Computed values

r2SCAN+rVV10 gives a film of cubic AgBr(100) on tetragonal LaOBr(001) a work of separation of 0.513 J m⁻², a shortest distance across the interface of 2.81 Å and an interface dipole Δ of 0.408 eV.